Simulation summary

Rb4Nb19O49 (Immm)
functional: r2SCAN
unit cell volume: 2202 Å³
number of formula units Z: 2

K<sub>2</sub>Np<sub>2</sub>Se<sub>5</sub> (No. 64)
functional: r2SCAN+rVV10
unit cell volume: 996.5 Å³
number of atoms in the cell: 36
volume per atom: 27.68 Å³

KAuCl2 (P63/mmc)
functional: PET-MAD-S 1.6 (machine-learned potential)
cell volume (Z = 2): 294.3 Å³

BaSrTiHfO<sub>6</sub> (No. 82)
functional: PBEsol
volume of the unit cell: 260.4 Å³
number of formula units Z: 2

Ge5Sn3 (P-4m2)
functional: r2SCAN
unit cell volume: 218.4 Å³
number of formula units Z: 1

Al<sub>4</sub>Sb<sub>2</sub>AsBi (No. 121)
functional: PBE
unit cell volume (32 atoms): 931.0 Å³

Nb<sub>6</sub>FeNi (No. 200)
functional: r2SCAN
unit-cell volume: 131.7 Å³
number of formula units Z: 1

hafnium ditelluride (HfTe<sub>2</sub>) (No. 164)
functional: PBE+D3(BJ)
unit cell volume (3 atoms): 85.20 Å³
volume per atom: 28.40 Å³

Ba4Pt (P2/m)
functional: r2SCAN+rVV10
unit cell volume: 261.8 Å³
number of formula units Z: 1
volume per atom: 52.35 Å³

indium bismuthide (InBi) (No. 136)
functional: PET-OMat-S (machine-learned potential)
conventional cell volume (8 atoms): 341.3 Å³
volume per atom: 42.66 Å³

Sr<sub>2</sub>Cu<sub>6</sub>ZnAl (No. 12)
functional: r2SCAN
volume of the unit cell (20 atoms): 380.8 Å³

TlAlTe2 (I4/mcm)
functional: HSEsol
conventional cell volume: 481.0 Å³
number of formula units Z: 4

Mg2ZnP2 (P3m1)
functional: PET-MAD-S 1.6 (machine-learned potential)
volume of the unit cell: 91.51 Å³
number of atoms in the cell: 5

double perovskite Sr<sub>2</sub>CaWO<sub>6</sub> (No. 14)
functional: r2SCAN+rVV10
unit cell volume: 274.4 Å³
number of formula units Z: 2

CrFeP<sub>2</sub> (No. 164)
functional: MACE-MPA-0 (machine-learned potential)
unit cell volume: 47.60 Å³
number of formula units Z: 1

Ga<sub>5</sub>AlN<sub>6</sub> (No. 156)
functional: GFN1-xTB (tight binding)
unit cell volume: 154.3 Å³
number of formula units Z: 1

CuPt-ordered InGaSb<sub>2</sub>
functional: PBEsol
unit cell volume (hexagonal axes, 12 atoms): 378.9 Å³
volume per atom: 31.58 Å³

Sr<sub>2</sub>GaSiN (No. 11)
functional: PBEsol
unit cell volume (10 atoms): 225.0 Å³
volume per atom: 22.50 Å³

Hf<sub>3</sub>CB<sub>2</sub> (No. 139)
functional: SevenNet-l3i5 (machine-learned potential)
cell volume V: 163.2 Å³
number of atoms in the cell: 12

chalcopyrite CuBS<sub>2</sub>
functional: r2SCAN
conventional cell volume (16 atoms): 225.0 Å³

TiSiTe (No. 129)
functional: r2SCAN+rVV10
unit cell volume (6 atoms): 120.7 Å³
volume per atom: 20.12 Å³

CsCu2Br3 (Cmcm)
functional: PBE
conventional cell volume (24 atoms): 780.0 Å³
volume per atom: 32.50 Å³

platinum diantimonide (PtSb<sub>2</sub>) (No. 164)
functional: PBE
cell volume: 73.94 Å³
number of atoms in the cell: 3
volume per atom: 24.65 Å³

SnHfSi<sub>2</sub>O<sub>8</sub> (No. 47)
functional: PBE
conventional cell volume: 126.6 Å³
number of formula units Z: 1

YGaCl (P-3m1)
functional: r2SCAN+rVV10
volume of the unit cell (6 atoms): 143.1 Å³

Ca<sub>2</sub>Pd<sub>2</sub>Zn (No. 12)
functional: PET-OMAD-S (machine-learned potential)
unit cell volume (10 atoms): 206.5 Å³
volume per atom: 20.65 Å³

sanmartinite (zinc tungstate)
functional: PBEsol
cell volume V: 131.6 Å³
number of atoms in the cell: 12

MgZnO<sub>2</sub> (No. 115)
functional: rigid-ion Morse (force field)
unit-cell volume: 47.53 Å³
number of formula units Z: 1
volume per atom: 11.88 Å³

Sn<sub>5</sub>SiN<sub>8</sub> (No. 166)
functional: HSE06
cell volume (hexagonal axes): 511.6 Å³
number of atoms in the cell: 42

CoGa<sub>3</sub> (No. 136)
functional: PBE
unit cell volume: 254.6 Å³
number of formula units Z: 4
volume per atom: 15.91 Å³

rock salt gallium telluride (No. 225)
functional: PET-OMat-S (machine-learned potential)
unit cell volume (8 atoms): 207.8 Å³

SrNi<sub>2</sub>In<sub>2</sub> (No. 12)
functional: HSE06
unit cell volume: 214.4 Å³
number of formula units Z: 2